compound & symmetry & theory & sizes of the largest moments within atomic spheres (Cu) [μB] \\
\hline
C$_{22}$H$_{24}$CuN$_{14}$O$_{6}$ & P-1 & HSE & 0.73 \\